First-principles data

beta-Ga₂O₃ (C2/m), lithium-beryllium pair (Li_Ga–Be_Ga); PBE0 (remark: the host may rearrange around Be_Ga–Li_Ga(+1)); binding energy for Be_Ga⁰ + Li_Ga¹⁺ ⇌ (Be_Ga-Li_Ga)¹⁺ (> 0 is attractive): 0.66 eV
Ta₃W (Cm); r2SCAN (remark: metallic, and in good metals electrons carry most of the heat); Pugh ratio (K/G): 3.34; longitudinal wave velocity: 4.28 km/s; sound velocity v_T (shear mode): 1.98 km/s; mean sound velocity v_m: 2.23 km/s; Θ_D: 256 K; κ_L,min: 0.68 W/m·K
BaMgPdSn₂ (P4/nmm); r2SCAN; per-atom electron population of the occupied Ba(5p) states: 6.0; centroid of the occupied Ba 5p PDOS (E_F = 0): -13.50 eV; per-atom electron population of the occupied Pd(4d) states: 9.4; centroid of the occupied Pd 4d PDOS (E_F = 0): -3.15 eV; per-atom electron population of the occupied Sn(5s) states: 1.6; centroid of the occupied Sn 5s PDOS (E_F = 0): -7.15 eV
Na₂ZnSiTe₄ (I4̄); PET-OMAD-S (machine-learned potential); cell volume per atom: 32.0 Å³/atom
TiCoP (Pnma); r2SCAN; color coordinate L*: 77; color coordinate a*: 2; colour coordinate b*: -1; chroma C*: 2
Ni₂Ga₂Si (P3̄m1); LDA; DOS within ~0.2 eV of E_F: 0.235 states/eV per atom
wurtzite-derived ZnSiN₂; SCAN; cell volume per atom: 10.2 Å³/atom
FeV₃S₆ (R3̄); r2SCAN+SOC; MAE per unit volume: -0.28 MJ/m³; E_MAE: -0.076 meV per magnetic atom; spin magnetization: 0.07 T
Ba₂PdCu (R3m); r2SCAN+rVV10; dip position in the reflection spectrum: 500 nm; minimum reflectance of the dip: 34 %
CrI2 (C2/m); r2SCAN+U+rVV10; single-crystal elastic constant C44: 6.5 GPa; single-crystal elastic constant C55: 5.7 GPa; single-crystal elastic constant C66: 11.5 GPa; single-crystal elastic constant C15: 1.6 GPa; single-crystal elastic constant C25: -0.7 GPa; single-crystal elastic constant C35: 0.7 GPa
Sc₅Ta₂C₆Br (R3̄m); r2SCAN; area fraction of the dominant facet family in the Wulff shape: 69 %; degree of elongation of the equilibrium particle shape: 1; Wulff crystal sphericity: 0.60; 5 nm particle formation energy: -0.780 eV/atom
Na2ZnGe2Se6 (I4/mcm); revPBE; computed direct gap E_g^dir: 1.62 eV
TmAu₄ (I4/m); r2SCAN; shear modulus G: 35.3 GPa; tensile modulus: 97.2 GPa; lateral contraction ratio ν: 0.38; ρ_calc: 17.1 g/cm³; bulk modulus B: 133 GPa; elastic anisotropy index Aᵁ: 1.2
AgPtF₆ (P1̄), at a temperature of 300 K; r2SCAN; median mean free path of heat carriers: 8.9 nm; κ-weighted median phonon speed: 1.7 km/s; median heat-carrier lifetime: 5.2 ps
LaV₀.₅Co₀.₅O₃ (Pnma), random alloy; r2SCAN+U; formation enthalpy: -2.97 eV/atom
WVS₃Se (P3m1), neutral vanadium monovacancy (v_V) (next to 3 S and 3 Se), supercell size: 36 atoms; r2SCAN+D3(BJ) (remark: doubtful: the cells may differ in a second way, such as a distortion that only some of them made, so their differences needn't come from the stated change); DOS within ~0.4 eV of E_F: 0.250 states/eV per atom; spin polarisation in the vicinity of the Fermi level: 3.57 %; net spin magnetic moment per cell: 3.369 μ_B